Computed values

Within r2SCAN, Sc5ZrAl4 (P4/mmm) is found to have an E_hull of 49 meV per atom, a cohesive energy per atom of 4.40 eV atom⁻¹, a total density of states (TDOS) at E_F of 0.60 per eV per atom, an unrenormalised electronic heat capacity coefficient of 14.2 mJ/(mol K²) and a crystal density of 3.49 g/cm^3.
Sn3Sc5Si (P63/mcm, #193) was studied in r2SCAN, where its E_hull equals 0.0 meV per atom, its cohesive energy per atom equals 4.61 eV atom⁻¹, its total density of states (TDOS) at E_F equals 0.54 per eV per atom, its unrenormalised electronic heat capacity coefficient equals 11.43 mJ/(mol K²), its crystal density equals 5.13 g/cm^3 and its E_form (SOC) equals -0.772 eV atom⁻¹.
SnPd5Hf (P4/mmm, #123) was studied in r2SCAN, where its E_hull equals 24 meV per atom, its cohesive energy per atom equals 5.01 eV atom⁻¹, its total density of states (TDOS) at E_F equals 0.20 per eV per atom, its unrenormalised electronic heat capacity coefficient equals 3.36 mJ/(mol K²), its crystal density equals 11.43 g/cm^3 and its E_form (SOC) equals -0.703 eV atom⁻¹.
Within r2SCAN, CuZnSe2 (R3m) is found to have an E_hull of 40 meV per atom, a cohesive energy per atom of 3.09 eV atom⁻¹, a total density of states (TDOS) at E_F of 0.46 per eV per atom, an unrenormalised electronic heat capacity coefficient of 4.36 mJ/(mol K²) and a crystal density of 5.57 g/cm^3.
Within r2SCAN, Pt4RhFe5 (Pmmm, #47) is found to have an E_hull of 24 meV per atom, a cohesive energy per atom of 5.45 eV atom⁻¹, a total density of states (TDOS) at E_F of 0.43 per eV per atom, an unrenormalised electronic heat capacity coefficient of 10.0 mJ/(mol K²), a crystal density of 14.02 g/cm^3 and an E_form (SOC) of -0.286 eV atom⁻¹.
NbVGe4 (C2/m) was studied in r2SCAN, where its E_hull equals 127 meV per atom, its cohesive energy per atom equals 4.59 eV atom⁻¹, its total density of states (TDOS) at E_F equals 0.35 per eV per atom, its unrenormalised electronic heat capacity coefficient equals 4.92 mJ/(mol K²) and its crystal density equals 7.80 g/cm^3.
Within r2SCAN, Mo3W2V (Cmmm, #65) is found to have an E_hull of 8 meV per atom, a cohesive energy per atom of 6.32 eV atom⁻¹, a total density of states (TDOS) at E_F of 0.45 per eV per atom, an unrenormalised electronic heat capacity coefficient of 6.30 mJ/(mol K²), a crystal density of 12.77 g/cm^3 and an E_form (SOC) of -0.065 eV atom⁻¹.
Ca3Ga2Bi4 (C2/c) was studied in r2SCAN+rVV10, where its E_hull equals 68 meV per atom, its cohesive energy per atom equals 3.13 eV atom⁻¹, its total density of states (TDOS) at E_F equals 0.03 per eV per atom, its unrenormalised electronic heat capacity coefficient equals 0.63 mJ/(mol K²), its crystal density equals 6.50 g/cm^3 and its E_form (SOC) equals -0.568 eV atom⁻¹.
Hf3UN4 (R-3m, #166) was studied in r2SCAN, where its E_hull equals 12 meV per atom, its cohesive energy per atom equals 7.31 eV atom⁻¹, its total density of states (TDOS) at E_F equals 0.38 per eV per atom, its unrenormalised electronic heat capacity coefficient equals 7.28 mJ/(mol K²), its crystal density equals 13.98 g/cm^3 and its E_form (SOC) equals -1.843 eV atom⁻¹.
AlCrHf (Imma, #74) was studied in r2SCAN, where its E_hull equals 47 meV per atom, its cohesive energy per atom equals 4.75 eV atom⁻¹, its total density of states (TDOS) at E_F equals 0.85 per eV per atom, its unrenormalised electronic heat capacity coefficient equals 6.00 mJ/(mol K²), its crystal density equals 8.40 g/cm^3 and its E_form (SOC) equals -0.271 eV atom⁻¹.
Within r2SCAN, InCu10Ca (Pmmm, #47) is found to have an E_hull of 70 meV per atom, a cohesive energy per atom of 3.65 eV atom⁻¹, a total density of states (TDOS) at E_F of 0.35 per eV per atom, an unrenormalised electronic heat capacity coefficient of 10.0 mJ/(mol K²) and a crystal density of 7.67 g/cm^3.
Within r2SCAN, Ga3IrMg2 (R-3m, #166) is found to have an E_hull of 72 meV per atom, a cohesive energy per atom of 3.53 eV atom⁻¹, a total density of states (TDOS) at E_F of 0.35 per eV per atom, an unrenormalised electronic heat capacity coefficient of 4.92 mJ/(mol K²), a crystal density of 7.60 g/cm^3 and an E_form (SOC) of -0.344 eV atom⁻¹.
Ga4AuCa (Cmcm, #63) was studied in r2SCAN, where its E_hull equals 70 meV per atom, its cohesive energy per atom equals 3.21 eV atom⁻¹, its total density of states (TDOS) at E_F equals 0.22 per eV per atom, its unrenormalised electronic heat capacity coefficient equals 3.06 mJ/(mol K²), its crystal density equals 7.45 g/cm^3 and its E_form (SOC) equals -0.413 eV atom⁻¹.
PtScAs (P-62m, #189) was studied in r2SCAN, where its E_hull equals 89 meV per atom, its cohesive energy per atom equals 5.37 eV atom⁻¹, its total density of states (TDOS) at E_F equals 0.10 per eV per atom, its unrenormalised electronic heat capacity coefficient equals 0.69 mJ/(mol K²), its crystal density equals 10.11 g/cm^3 and its E_form (SOC) equals -1.157 eV atom⁻¹.
Within r2SCAN, MgRhAl11 (C2/m) is found to have an E_hull of 89 meV per atom, a cohesive energy per atom of 3.72 eV atom⁻¹, a total density of states (TDOS) at E_F of 0.38 per eV per atom, an unrenormalised electronic heat capacity coefficient of 11.6 mJ/(mol K²) and a crystal density of 3.28 g/cm^3.
Ag2Cs2Br5 (P4/mmm, #123) was studied in r2SCAN+rVV10, where its E_hull equals 29 meV per atom, its cohesive energy per atom equals 2.84 eV atom⁻¹, its total density of states (TDOS) at E_F equals 0.22 per eV per atom, its unrenormalised electronic heat capacity coefficient equals 4.77 mJ/(mol K²) and its crystal density equals 4.75 g/cm^3.